Formula & Space group & Theory & Theoretical least direct gap [eV] & Theoretical band gap with spin-orbit coupling [eV] & Theoretical least direct gap with spin-orbit coupling [eV] \\
\hline
TaLiAs₂O₆ & C2 & DFT-HSE06 & 5.16 & 5.06 & 5.10 \\